Calculations on orthorhombic Ni5Hf3 [Cmcm] with r²SCAN yield a L* value of 81, an a* of -1, a yellowness (b*) of 3 and a C* (CIELAB color) of 3.